Computed values

[PET-OMat-S (machine-learned potential)] Al₂SiTe (I-42d): unit cell volume (Z = 4) = 430.8 Å³
[r²SCAN+D3(BJ)] GaSe₃ (Cmcm): unit cell volume = 368.5 Å³, number of formula units Z = 4
[r2SCAN meta-GGA] In₄GeSb₂Se (I-42m): unit cell volume = 519.4 Å³, number of atoms in the cell = 16
[HSE06 hybrid DFT] HgMgSeTe (Pmn2₁): unit cell volume = 245.9 Å³, number of formula units Z = 2, volume per atom = 30.73 Å³
[SevenNet-l3i5 (machine-learned potential)] Sn₂Ge₂HfSi₃O₁₆ (Pmm2): unit cell volume (Z = 1) = 244.2 Å³, volume per atom = 10.17 Å³
[r2SCAN meta-GGA] T-La₂CuO₄ (I4/mmm): unit cell volume (Z = 2) = 188.4 Å³
[HSE06+D3] LuBr₂Cl (C2/m): unit cell volume = 496.5 Å³, number of formula units Z = 4
[r2SCAN meta-GGA] MgAuZn₂ (I4/mmm): unit cell volume (8 atoms) = 125.3 Å³
[r²SCAN+rVV10] Zn₃Al₂Se₆ (R3): unit cell volume (hexagonal axes, 33 atoms) = 775.8 Å³, volume per atom = 23.51 Å³
[r2SCAN meta-GGA] Mn₂IrAl (Pnma): unit cell volume (16 atoms) = 221.3 Å³
[DFT (PBEsol)] CdMg2ZnS4 (P3m1): unit cell volume = 177.9 Å³, number of formula units Z = 1, volume per atom = 22.24 Å³
[DFT (PBE)] FePd₂PtNi₄ (P4mm): unit cell volume (Z = 1) = 102.8 Å³
[r2SCAN meta-GGA] MgIn₂ZnF₆ (Fm-3m): unit cell volume = 548.9 Å³, number of formula units Z = 4
[PBE+D3(BJ)] In₆Te₂Se₃S (Cm): unit cell volume (Z = 2) = 652.7 Å³
[r2SCAN meta-GGA] Sr2Cd3O5 (Immm): unit cell volume = 305.4 Å³, number of formula units Z = 2
[r2SCAN meta-GGA] HfVO4 (P-4m2): unit cell volume = 60.88 Å³, number of formula units Z = 1, volume per atom = 10.15 Å³
[DFT (PBEsol)] LiBeSb (P6₃mc): unit cell volume (6 atoms) = 99.42 Å³, volume per atom = 16.57 Å³
[DFT (PBE)] PbZr3C2Ge2 (Cmm2): unit cell volume (Z = 2) = 361.6 Å³
[r²SCAN+rVV10] Ti2NbBi (P4/mmm): unit cell volume = 74.96 Å³, number of atoms in the cell = 4
[rev-vdW-DF2] Y2CuNi (P4/mmm): unit cell volume = 78.95 Å³, number of atoms in the cell = 4, volume per atom = 19.74 Å³
[MS-B86bl] Mg₆AgGa₂ (P-62m): unit cell volume (Z = 1) = 181.2 Å³, volume per atom = 20.14 Å³
[DFT (PBE)] GeW₂ (I4/mmm): unit cell volume (Z = 2) = 93.82 Å³, volume per atom = 15.64 Å³
[r2SCAN meta-GGA] VRhAs (Pnma): unit cell volume (12 atoms) = 176.3 Å³
[DFT (PBE)] cryolite-type Na₃ScCl₆: unit cell volume (20 atoms) = 492.4 Å³
[DFT-LDA] CuSF (C2/m): unit cell volume = 157.1 Å³, number of atoms in the cell = 12
[DFT-LDA] MgZrRhCu (F-43m): unit cell volume = 249.1 Å³, number of formula units Z = 4
[r2SCAN meta-GGA] MgCdHfGeO₆ (R3): unit cell volume (hexagonal axes) = 330.7 Å³, number of atoms in the cell = 30, volume per atom = 11.02 Å³
[DFT (PBEsol)] VNi₆Cd (P4/mmm): unit cell volume = 92.04 Å³, number of formula units Z = 1
[r2SCAN meta-GGA] PdSe (R3m): unit cell volume (hexagonal axes) = 346.4 Å³, number of formula units Z = 9
[DFT (PBE)] ordered SnS₀.₅Se₀.₅ (R-3m): unit cell volume (hexagonal axes, 12 atoms) = 320.9 Å³
[MACE-MPA-0 (machine-learned potential)] Sc4S2SeTe3 (Imm2): unit cell volume = 485.0 Å³, number of atoms in the cell = 20, volume per atom = 24.25 Å³
[DFT-LDA] Ta₂BP (P6₃/mmc): unit cell volume = 108.5 Å³, number of formula units Z = 2